r²SCAN+U gives Sr2NiPtO6 (space group C2/m) a unit cell volume of 244.4 Å³ and a number of formula units Z of 2. PET-OMat-S (machine-learned potential) gives Ti₄TaCo₃ (space group P4/mmm, No. 123) a cell volume (Z = 1) of 114.5 Å³ and a volume per atom of 14.31 Å³.